[r2SCAN+rVV10] ZnInGeAs3 (space group Cm, #8): unit cell volume (12 atoms) = 289.8 Å³, volume per atom = 24.15 Å³
[DFT (PBEsol)] IrCu (space group Cmmm, #65): unit cell volume (Z = 2) = 52.90 Å³
[r2SCAN meta-GGA] Ta3VPt4 (space group Fmm2, #42): unit cell volume = 505.1 Å³, number of formula units Z = 4
[HSE06 hybrid DFT] Li2CrBr4 (space group C2/m, #12): unit cell volume (Z = 2) = 337.7 Å³, volume per atom = 24.12 Å³
[r2SCAN+D4] Ti2OTe2 (space group I4/mmm, #139): unit cell volume = 226.9 Å³, number of formula units Z = 2, volume per atom = 22.69 Å³
[PET-MAD-S 1.6 (machine-learned potential)] α-moly disilicide: unit cell volume (6 atoms) = 79.77 Å³
[r2SCAN meta-GGA] Sc4PdCu2Ga (space group R-3m, #166): unit cell volume (hexagonal axes, Z = 3) = 423.8 Å³
[r2SCAN meta-GGA] ScMg3Ni4 (space group P4/mmm, #123): unit cell volume = 114.2 Å³, number of formula units Z = 1